DFT results

Within DFT (r2SCAN), LiRuAs (lithium ruthenium arsenide) (P4/nmm, #129) is found to have a number of 4d electrons per ruthenium atom in filled states of 7.5, a band center ε_4d − E$_F$ of occupied Ru states of -2.41 eV, a number of 4s electrons per arsenic atom in filled states of 1.6, a band center ε_4s − E$_F$ of occupied As states of -11.68 eV, a number of 4p electrons per arsenic atom in filled states of 3.7 and a band center ε_4p − E$_F$ of occupied As states of -3.91 eV.

F1 N2 Ti2 (I4/mmm, #139) was studied in DFT (r2SCAN), where its number of 3d electrons per titanium atom in filled states equals 2.2, its band center ε_3d − E$_F$ of occupied Ti states equals -4.43 eV, its number of 2p electrons per nitrogen atom in filled states equals 4.1, its band center ε_2p − E$_F$ of occupied N states equals -4.66 eV, its number of 2p electrons per fluorine atom in filled states equals 5.6 and its band center ε_2p − E$_F$ of occupied F states equals -6.72 eV.

La3ZnSn3 (C2/m) was studied in DFT (r2SCAN), where its number of 5s electrons per tin atom in filled states equals 1.4, its band center ε_5s − E$_F$ of occupied Sn states equals -7.35 eV, its number of 5p electrons per tin atom in filled states equals 2.9 and its band center ε_5p − E$_F$ of occupied Sn states equals -2.10 eV.

MgTi$_3$Se$_6$ (magnesium titanium selenide) (P2$_1$/m, #11) was studied in r2SCAN+rVV10, where its number of 3d electrons per titanium atom in filled states equals 2.7, its band center ε_3d − E$_F$ of occupied Ti states equals -2.76 eV, its number of 4p electrons per selenium atom in filled states equals 4.7 and its band center ε_4p − E$_F$ of occupied Se states equals -3.55 eV.

Within DFT (r2SCAN), Ca$_2$Y$_3$S$_6$ (calcium yttrium sulfide) (C2/m, #12) is found to have a number of 4d electrons per yttrium atom in filled states of 1.9, a number of 3p electrons per sulfur atom in filled states of 5.0 and a band center ε_3p − E$_F$ of occupied S states of -4.53 eV.

Within DFT (r2SCAN), CaLa6Rh4 (P1) is found to have a number of 5d electrons per lanthanum atom in filled states of 2.2, a band center ε_5d − E$_F$ of occupied La states of -1.88 eV, a number of 4f electrons per lanthanum atom in filled states of 0.2, a band center ε_4f − E$_F$ of occupied La states of -1.99 eV, a number of 4d electrons per rhodium atom in filled states of 8.3 and a band center ε_4d − E$_F$ of occupied Rh states of -2.59 eV.

Within r2SCAN+rVV10, Ce1 I2 S2 (C2/m, #12) is found to have a number of 5d electrons per cerium atom in filled states of 2.2, a number of 4f electrons per cerium atom in filled states of 1.1, a normalized first moment of the occupied Ce 4f projected density of states about the VBM of -0.72 eV, a number of 3p electrons per sulfur atom in filled states of 4.1, a normalized first moment of the occupied S 3p projected density of states about the VBM of -2.71 eV and a number of 5p electrons per iodine atom in filled states of 5.2.

Within r2SCAN+rVV10, Ba3Ce2ThAs6 (C2/m) is found to have a number of 5f electrons per thorium atom in filled states of 0.5, a normalized first moment of the occupied Th 5f projected density of states about the VBM of -0.68 eV, a number of 4s electrons per arsenic atom in filled states of 1.6, a normalized first moment of the occupied As 4s projected density of states about the VBM of -9.13 eV, a number of 4p electrons per arsenic atom in filled states of 4.1 and a normalized first moment of the occupied As 4p projected density of states about the VBM of -1.15 eV.

intermetallic Cr$_6$RuIr$_5$ (Immm, #71) was studied in DFT (r2SCAN), where its number of 3d electrons per chromium atom in filled states equals 5.0, its band center ε_3d − E$_F$ of occupied Cr states equals -2.03 eV, its number of 4d electrons per ruthenium atom in filled states equals 7.3, its band center ε_4d − E$_F$ of occupied Ru states equals -2.61 eV, its number of 5d electrons per iridium atom in filled states equals 7.9 and its band center ε_5d − E$_F$ of occupied Ir states equals -3.28 eV.

TlBa$_5$I$_4$ (thallium barium iodide) (I4/m, #87) was studied in r2SCAN+rVV10, where its number of 6s electrons per thallium atom in filled states equals 1.7, its band center ε_6s − E$_F$ of occupied Tl states equals -6.05 eV, its number of 6p electrons per thallium atom in filled states equals 3.9, its band center ε_6p − E$_F$ of occupied Tl states equals -0.57 eV, its number of 5p electrons per barium atom in filled states equals 6.0 and its band center ε_5p − E$_F$ of occupied Ba states equals -14.90 eV.

Ge1 Ni3 S2 Se2 (C2, #5) was studied in DFT (r2SCAN), where its number of 3d electrons per nickel atom in filled states equals 8.7, its normalized first moment of the occupied Ni 3d projected density of states about the VBM equals -2.12 eV, its number of 4s electrons per germanium atom in filled states equals 1.4, its normalized first moment of the occupied Ge 4s projected density of states about the VBM equals -9.95 eV, its number of 4p electrons per germanium atom in filled states equals 2.2 and its number of 4p electrons per selenium atom in filled states equals 4.6.

Within DFT (r2SCAN), Fe3Rh (Immm) is found to have a number of 3d electrons per iron atom in filled states of 6.7, a band center ε_3d − E$_F$ of occupied Fe states of -2.81 eV, a number of 4d electrons per rhodium atom in filled states of 8.4 and a band center ε_4d − E$_F$ of occupied Rh states of -3.18 eV.

Within DFT (r2SCAN), ordered NbGa$_{1.5}$Al$_{1.5}$ (P$\bar{4}$m2, #115) is found to have a number of 3p electrons per aluminum atom in filled states of 1.9 and a band center ε_3p − E$_F$ of occupied Al states of -4.45 eV.

Within DFT (r2SCAN), ZrNi$_3$Si$_2$ (zirconium nickel silicide) (P6/mmm, #191) is found to have a number of 4d electrons per zirconium atom in filled states of 3.2, a band center ε_4d − E$_F$ of occupied Zr states of -2.51 eV, a number of 3d electrons per nickel atom in filled states of 8.8, a band center ε_3d − E$_F$ of occupied Ni states of -2.71 eV, a number of 3p electrons per silicon atom in filled states of 3.1 and a band center ε_3p − E$_F$ of occupied Si states of -4.59 eV.

Sr2AuIn2 (Amm2) was studied in DFT (r2SCAN), where its number of 5d electrons per gold atom in filled states equals 9.8, its band center ε_5d − E$_F$ of occupied Au states equals -4.58 eV, its number of 5s electrons per indium atom in filled states equals 1.5, its band center ε_5s − E$_F$ of occupied In states equals -5.29 eV, its number of 5p electrons per indium atom in filled states equals 2.7 and its band center ε_5p − E$_F$ of occupied In states equals -1.65 eV.

Ba6InSn2 (Immm) was studied in DFT (r2SCAN), where its number of 5s electrons per tin atom in filled states equals 1.7, its band center ε_5s − E$_F$ of occupied Sn states equals -6.44 eV, its number of 5p electrons per tin atom in filled states equals 4.0 and its band center ε_5p − E$_F$ of occupied Sn states equals -1.06 eV.

Within DFT (r2SCAN), intermetallic LaHg$_2$Cd (Fm$\bar{3}$m, #225) is found to have a number of 4d electrons per cadmium atom in filled states of 10 and a band center ε_4d − E$_F$ of occupied Cd states of -9.19 eV.

Ti$_3$WMo$_2$B$_4$ (titanium tungsten molybdenum boride) (Amm2, #38) was studied in DFT (r2SCAN), where its number of 3d electrons per titanium atom in filled states equals 2.9, its band center ε_3d − E$_F$ of occupied Ti states equals -1.94 eV, its number of 5d electrons per tungsten atom in filled states equals 4.9, its band center ε_5d − E$_F$ of occupied W states equals -3.04 eV, its number of 4d electrons per molybdenum atom in filled states equals 5.2 and its band center ε_4d − E$_F$ of occupied Mo states equals -2.89 eV.

Within DFT (r2SCAN), BaLaCuS$_3$ (barium lanthanum copper sulfide) (Pnma, #62) is found to have a number of 5p electrons per barium atom in filled states of 6.0, a normalized first moment of the occupied Ba 5p projected density of states about the VBM of -12.72 eV, a number of 5d electrons per lanthanum atom in filled states of 1.8, a number of 4f electrons per lanthanum atom in filled states of 0.2, a normalized first moment of the occupied La 4f projected density of states about the VBM of -1.77 eV and a number of 3d electrons per copper atom in filled states of 9.8.

Ba1 Bi1 Ca1 La1 O6 (P$\bar{1}$, #2) was studied in DFT (r2SCAN), where its number of 5p electrons per barium atom in filled states equals 5.9, its normalized first moment of the occupied Ba 5p projected density of states about the VBM equals -10.26 eV, its number of 5d electrons per lanthanum atom in filled states equals 1.3, its normalized first moment of the occupied La 5d projected density of states about the VBM equals -2.00 eV, its number of 4f electrons per lanthanum atom in filled states equals 0.3 and its normalized first moment of the occupied La 4f projected density of states about the VBM equals -1.00 eV.

Cs3Na2CuF9 (P-3m1) was studied in DFT (r2SCAN), where its number of 5p electrons per cesium atom in filled states equals 5.9, its band center ε_5p − E$_F$ of occupied Cs states equals -4.29 eV, its number of 3d electrons per copper atom in filled states equals 8.6, its band center ε_3d − E$_F$ of occupied Cu states equals -3.20 eV, its number of 2p electrons per fluorine atom in filled states equals 5.7 and its band center ε_2p − E$_F$ of occupied F states equals -1.27 eV.

Within DFT (r2SCAN), LiAc$_4$RhO$_8$ (lithium actinium rhodium oxide) (Cmmm, #65) is found to have a number of 4d electrons per rhodium atom in filled states of 7.2, a normalized first moment of the occupied Rh 4d projected density of states about the VBM of -2.96 eV, a number of 6d electrons per actinium atom in filled states of 1.1, a normalized first moment of the occupied Ac 6d projected density of states about the VBM of -2.53 eV, a number of 5f electrons per actinium atom in filled states of 0.4 and a normalized first moment of the occupied Ac 5f projected density of states about the VBM of -1.91 eV.

Within DFT (r2SCAN), intermetallic BaCa$_3$Mg (Pm$\bar{3}$m, #221) is found to have a number of 5p electrons per barium atom in filled states of 6.0 and a band center ε_5p − E$_F$ of occupied Ba states of -14.40 eV.

intermetallic ZrPd$_2$Al$_5$ (I4/mmm, #139) was studied in DFT (r2SCAN), where its number of 4d electrons per zirconium atom in filled states equals 3.5, its band center ε_4d − E$_F$ of occupied Zr states equals -2.38 eV, its number of 4d electrons per palladium atom in filled states equals 9.3, its band center ε_4d − E$_F$ of occupied Pd states equals -4.32 eV, its number of 3p electrons per aluminum atom in filled states equals 2.1 and its band center ε_3p − E$_F$ of occupied Al states equals -3.97 eV.

Sr$_2$GaVO$_6$ (strontium gallium vanadium oxide) (Fm$\bar{3}$m, #225) was studied in DFT (r2SCAN), where its number of 4s electrons per gallium atom in filled states equals 0.5, its normalized first moment of the occupied Ga 4s projected density of states about the VBM equals -6.58 eV, its number of 4p electrons per gallium atom in filled states equals 0.7, its normalized first moment of the occupied Ga 4p projected density of states about the VBM equals -4.24 eV, its number of 3d electrons per vanadium atom in filled states equals 2.9 and its normalized first moment of the occupied V 3d projected density of states about the VBM equals -3.88 eV.

Within DFT (r2SCAN), Ba₂ErCu₄O₈ (No. 65) is found to have a number of 5p electrons per barium atom in filled states of 5.9, a band center ε_5p − E$_F$ of occupied Ba states of -11.39 eV, a number of 5d electrons per erbium atom in filled states of 1.2, a band center ε_5d − E$_F$ of occupied Er states of -3.88 eV, a number of 3d electrons per copper atom in filled states of 9.2 and a band center ε_3d − E$_F$ of occupied Cu states of -2.87 eV.

benitoite-type BaSnSi₃O₉ was studied in DFT (r2SCAN), where its number of 5p electrons per barium atom in filled states equals 5.9, its normalized first moment of the occupied Ba 5p projected density of states about the VBM equals -10.31 eV, its number of 5s electrons per tin atom in filled states equals 0.6, its normalized first moment of the occupied Sn 5s projected density of states about the VBM equals -7.04 eV, its number of 5p electrons per tin atom in filled states equals 0.9 and its normalized first moment of the occupied Sn 5p projected density of states about the VBM equals -4.35 eV.

ordered Ba$_{2.5}$Sr$_{0.5}$Bi$_2$ (C2/m, #12) was studied in r2SCAN+rVV10, where its number of 5p electrons per barium atom in filled states equals 6.0, its band center ε_5p − E$_F$ of occupied Ba states equals -14.47 eV, its number of 6s electrons per bismuth atom in filled states equals 1.8, its band center ε_6s − E$_F$ of occupied Bi states equals -10.24 eV, its number of 6p electrons per bismuth atom in filled states equals 4.9 and its band center ε_6p − E$_F$ of occupied Bi states equals -1.77 eV.

Within DFT (r2SCAN), CaLaPdZn (Amm2) is found to have a number of 3d electrons per zinc atom in filled states of 10 and a band center ε_3d − E$_F$ of occupied Zn states of -7.43 eV.

Within DFT (r2SCAN), Sc$_2$InIrO$_8$ (scandium indium iridium oxide) (Cmmm, #65) is found to have a number of 3d electrons per scandium atom in filled states of 1.1, a band center ε_3d − E$_F$ of occupied Sc states of -3.01 eV, a number of 5s electrons per indium atom in filled states of 0.5, a band center ε_5s − E$_F$ of occupied In states of -5.04 eV, a number of 5p electrons per indium atom in filled states of 0.6 and a band center ε_5p − E$_F$ of occupied In states of -3.64 eV.

NiPtSi$_2$ (nickel platinum silicide) (P2$_1$/m, #11) was studied in DFT (r2SCAN), where its number of 3d electrons per nickel atom in filled states equals 8.9, its band center ε_3d − E$_F$ of occupied Ni states equals -2.95 eV, its number of 5d electrons per platinum atom in filled states equals 8.9, its band center ε_5d − E$_F$ of occupied Pt states equals -5.03 eV, its number of 3p electrons per silicon atom in filled states equals 2.8 and its band center ε_3p − E$_F$ of occupied Si states equals -4.89 eV.

Ba2 F2 O9 Ti4 (C2/m, #12) was studied in DFT (r2SCAN), where its number of 2p electrons per fluorine atom in filled states equals 5.8 and its normalized first moment of the occupied F 2p projected density of states about the VBM equals -2.99 eV.